* BaNdCuO2(BO3) (P4bm): r2SCAN and HSE06 static dielectric constant ε0 15
* MgHgTe2 (P-4m2): r2SCAN and r2SCAN+rVV10 static dielectric constant ε0 13
* CdMg7O8 (P3m1): r2SCAN meta-GGA static dielectric constant ε0 6
* BaGd2S4 (Pnma): r2SCAN+rVV10 and HSE06 static dielectric constant ε0 14
* SrLa2HfO6 (R3): DFT (PBEsol) static dielectric constant ε0 19
* ZnC4N2H4I2 (P21/m): r2SCAN and r2SCAN+rVV10 static dielectric constant ε0 5
* NaErO2 (C2/c): r2SCAN meta-GGA static dielectric constant ε0 15
* Ba2HFI2 (P-4m2), on the lattice of Ba2HFBr2: DFT (PBEsol) static dielectric constant ε0 8
* Ca4Ti3O10 (Pbca): r2SCAN meta-GGA static dielectric constant ε0 178
* Ga2Al3Sb5 (R3m), at 4 GPa: r2SCAN meta-GGA (remark: doubtful) static dielectric constant ε0 12
* Mg2VN3 (Cmc21): r2SCAN meta-GGA static dielectric constant ε0 12
* rutile SnO2 (P42/mnm): RPBE static dielectric constant ε0 14 [measured: static permittivity 14 (cassiterite, natural mineral grains)]